Computed values

Task: estimate the r²SCAN result for Y4NiSn8 (Pmm2).
Answer: volume per atom 25 Å³/atom

Q: What does r²SCAN give for cubic Fe$_7$Sc$_4$Ge$_6$ (No. 229)?
A: The volume per atom is 15 Å³/atom.

Task: estimate the r²SCAN result for orthorhombic SnRhCuS$_4$ (No. 74).
Answer: volume per atom 19 Å³/atom

Q: What does r2SCAN+rVV10+SOC give for CaPb4S5 (I4/m)?
A: The volume per atom is 26 Å³/atom.

Task: estimate the r²SCAN result for orthorhombic IrCaGe$_2$ (No. 63).
Answer: volume per atom 19 Å³/atom

Q: What does PBEsol give for orthorhombic PtSr$_2$O$_4$ (No. 74)?
A: The volume per atom is 16 Å³/atom.

Task: estimate the r²SCAN result for monoclinic NbFeAgLiO$_5$ (No. 5).
Answer: volume per atom 12 Å³/atom

Q: What does rev-vdW-DF2 give for rhombohedral Sn$_8$SSe$_3$Te$_4$ (No. 166)?
A: The volume per atom is 30 Å³/atom.

Q: What does r²SCAN give for cubic Sc$_4$Ge$_3$ (No. 220)?
A: The volume per atom is 20 Å³/atom.

Q: What does r²SCAN give for Sr2Pd3Ge5 (Ibam)?
A: The volume per atom is 20 Å³/atom.

Q: What does r²SCAN give for rhombohedral VSrSb$_2$ (No. 166)?
A: The volume per atom is 28 Å³/atom.

Q: What does r2SCAN+rVV10 give for La2BiTe (I41/amd)?
A: The volume per atom is 35 Å³/atom.